Computed values

BiSbAlS4I (space group Cm) by HSE06+D3(BJ) -> theoretical direct gap Eg,dir 2.076 eV, hole effective mass (harmonic mean over directions) 0.558 m0, VRH shear modulus G 25.87 GPa, E_VRH 63.41 GPa, Poisson's ratio (Voigt–Reuss–Hill average) 0.226
BSeF (space group P3m1), at 300 K by r²SCAN+rVV10 -> 50% quantile of the κL-weighted phonon frequency distribution 61 cm⁻¹, 90% quantile of the κL-weighted phonon frequency distribution 138 cm⁻¹
ordered Mg0.25Cd0.75 (space group Pm-3m) by WC -> density of electronic states g(E) within roughly 0.2 eV on either side of the Fermi level 0.378 states/eV per atom, mean Fermi velocity ⟨vF⟩ 12.41 10⁵ m/s
wolframite-type FeMoO4 (space group P2/c), (110) surface, 7.1 Å film by DFT (PBEsol) -> average distance from each atom to its closest neighbor 1.821 angstrom, distance between the top and bottom atomic planes of the slab 6.016 angstrom, minimum atomic pair distance r_min 1.738 angstrom
Ge2As2Te5 (space group P-3m1), electrons by HSE06 with spin–orbit coupling -> maximum S²σ/τ at 300 K for abs(S) ≥ 100 μV/K 15 ×10¹⁰ W/(m K² s), maximum S²σ/τ at 600 K for abs(S) ≥ 100 μV/K 76 ×10¹⁰ W/(m K² s)
gittinsite (CaZrSi2O7), Li_{Ca} center, in the growth that favours it most by r²SCAN with HSE06 band edges (remark: further charges may be stable) -> defect formation energy E^f for a mid-gap Fermi level 0.07 eV
Zr4Ag5 (space group I4/mmm) by r2SCAN meta-GGA -> DOS(EF) 0.65 per eV per atom
AgTi2S4 (space group Fd-3m) by r2SCAN meta-GGA -> magnetization 0.078 T, spin polarization at the Fermi level 72 %
IrCoZnGa (space group F-43m) by MS-PBEl -> formation enthalpy -0.3 eV/atom
Rb4H2IBr (space group P2/m) by r²SCAN+rVV10 -> E above hull 40 meV per atom, cohesive energy of the solid 2.39 eV/atom, theoretical density 3.23 g/cm3, ΔEf with SOC -1.020 eV/atom
CaAgCl3 (space group P-31m) by r2SCAN meta-GGA -> theoretical density 3.182 g/cm3, average distance from each atom to its closest neighbor 2.562 angstrom, unit-cell parameter a 7.135 angstrom, c-axis length 6.020 angstrom, average of the 6 shortest interatomic distances from the Ca site 2.745 angstrom
BaSnSiS4 (space group P21/m) by r²SCAN+rVV10 (remark: elastically unstable) -> elastic tensor component C11 34.3 GPa, elastic tensor component C12 5.7 GPa, elastic tensor component C13 17.7 GPa, elastic tensor component C22 86.2 GPa, elastic tensor component C23 19.3 GPa, elastic tensor component C33 81.6 GPa
CoPdSi (space group P-62m), double counting: fixed, bands: pbesol, kelvin: 600 by PBEsol+DMFT at 600 K with a fixed double counting -> magnetic-ion PDOS normalized to the total DOS at the poorer DMFT gap edge (0 when the gap is absent or determined by a wide band) 0.00 %
ScCoNiAl (space group F-43m) by r²SCAN with spin–orbit coupling -> Co orbital moment for magnetization along the c axis 0.043 Bohr magnetons, Ni orbital moment for magnetization along the c axis 0.017 Bohr magnetons, orbital contribution to the Co magnetic moment with spins oriented along the a axis 0.044 Bohr magnetons, orbital contribution to the Ni magnetic moment with spins oriented along the a axis 0.006 Bohr magnetons
TlAgCd2Cl8 (space group P2/m) by r²SCAN+rVV10 -> electron effective mass 0.66 m0
KAgMnCl6 (space group P312) by HSE06 hybrid DFT -> formation enthalpy -1.1 eV/atom
TlCePdSe3 (space group P21/m) by HSE06 hybrid DFT -> theoretical band gap 0.0 eV
W4Rh5Cu (space group Pmmm) by r2SCAN meta-GGA -> DOS(EF) 0.60 per eV per atom
PbGa2Sb2O7 (space group R32) by r2SCAN meta-GGA -> mn* parallel to the (001) plane 0.64 m0
monoclinic Ba2BiSbO6, Ge_{Bi} center, 1 in 4 by DFT-LDA (remark: doubtful: it includes the strain energy of another functional's geometry) -> substitution energy E_sub 1.0 eV
MnCo4Al3 (space group Pmmm) by r2SCAN meta-GGA -> orbital-resolved DOS at EF for Mn 3d (eV⁻¹ per Mn atom) 0.37, orbital-resolved DOS at EF for Co 3d (eV⁻¹ per Co atom) 0.40, orbital-resolved DOS at EF for Al 3p (eV⁻¹ per Al atom) 0.11
Co2RuSi2 (space group I4/mmm) by DFT (PBEsol) -> lowest Γ-point phonon frequency excluding acoustic modes (imaginary reported as negative) 27.60 cm⁻¹
Ca2Ga2Se2S3 (space group P-3m1), electrons by r²SCAN with spin–orbit coupling -> thermoelectric power (TEP) at 900 K with doping of 1e+18 per cubic centimetre -446 μV/K, thermoelectric power (TEP) at 900 K with doping of 1e+19 per cubic centimetre -252 μV/K, thermoelectric power (TEP) at 900 K with doping of 1e+20 per cubic centimetre -84 μV/K
MoNiB (space group Pnma), (112) surface, no spin by r2SCAN meta-GGA -> γ_surf 3.0 J/m²